[PET-OMat-S+D3(BJ) (machine-learned potential)] YAgS2 [P2/m, #10]: volume of the conventional unit cell (8 atoms) = 176.5 Å³, volume per atom = 22.07 Å³
[r2SCAN] Ni2Pd5Pt2 [C2/m, #12]: volume of the conventional unit cell = 256.9 Å³, number of formula units Z = 2, volume per atom = 14.27 Å³
[PET-OMat-S (machine-learned potential)] HfZr [R-3m, #166]: volume of the conventional unit cell (hexagonal axes) = 136.8 Å³, number of formula units Z = 3
[r2SCAN+rVV10] Rb2MgU2S6 [C2/m, #12]: volume of the conventional unit cell = 629.2 Å³, number of formula units Z = 2, volume per atom = 28.60 Å³
[r2SCAN] Nb2Rh2In [P4/mbm, #127]: volume of the conventional unit cell (Z = 2) = 171.3 Å³
[r2SCAN+rVV10] BrF [Cmc21]: volume of the conventional unit cell = 175.8 Å³, number of atoms in the cell = 8
[PBE0] NaBaP3O9 [P212121, #19]: volume of the conventional unit cell = 807.0 Å³, number of atoms in the cell = 56
[r2SCAN+rVV10] C12H12CdI2N6 [P-1, #2]: volume of the conventional unit cell (33 atoms) = 390.7 Å³, volume per atom = 11.84 Å³
[PBE+U] AgCdCoF6 [P-31c, #163]: volume of the conventional unit cell (18 atoms) = 256.5 Å³
[r2SCAN] AgScSnSe4 [Imma, #74]: volume of the conventional unit cell (28 atoms) = 719.0 Å³
[PET-OMAD-S (machine-learned potential)] A15 Mo3Si: volume of the conventional unit cell = 114.8 Å³, number of formula units Z = 2, volume per atom = 14.35 Å³
[r2SCAN] In2GaTe2Se [P3m1]: volume of the conventional unit cell (Z = 1) = 162.9 Å³
[PBE+U] Sr2NiIrO6 [C2/m]: volume of the conventional unit cell (20 atoms) = 252.6 Å³
[RPBE] cubic antiperovskite MgNi3C: volume of the conventional unit cell = 57.15 Å³, number of formula units Z = 1
[r2SCAN] SrCo3B [Imma, #74]: volume of the conventional unit cell (20 atoms) = 299.0 Å³
[r2SCAN] KSrCu2P2 [P-3m1, #164]: volume of the conventional unit cell = 130.1 Å³, number of atoms in the cell = 6
[PET-OMat-S (machine-learned potential)] YbHg2 [P6/mmm, #191]: volume of the conventional unit cell = 70.92 Å³, number of atoms in the cell = 3, volume per atom = 23.64 Å³
[PBEsol] ScBa2Cu3O7 [Pmmm, #47]: volume of the conventional unit cell = 162.3 Å³, number of formula units Z = 1, volume per atom = 12.48 Å³
[optB88-vdW] LiTaSe2 [P-6m2]: volume of the conventional unit cell (Z = 1) = 76.52 Å³
[PBEsol] Pb3Cd2S3Te2 [R3m, #160]: volume of the conventional unit cell (hexagonal axes) = 781.6 Å³, number of formula units Z = 3, volume per atom = 26.05 Å³
[r2SCAN+rVV10] NaSbTeO6 [P42nm, #102]: volume of the conventional unit cell (18 atoms) = 207.9 Å³, volume per atom = 11.55 Å³
[LDA] CdTiSeO6 [P312, #149]: volume of the conventional unit cell (Z = 1) = 99.82 Å³, volume per atom = 11.09 Å³
[PBEsol] Zr6GaTe2 [P-62m, #189]: volume of the conventional unit cell = 191.1 Å³, number of atoms in the cell = 9
[r2SCAN] ScNiAs [R3m]: volume of the conventional unit cell (hexagonal axes, 27 atoms) = 425.0 Å³